Calculated properties

delafossite copper scandium oxide (R-3m) by r²SCAN → compression modulus 150 GPa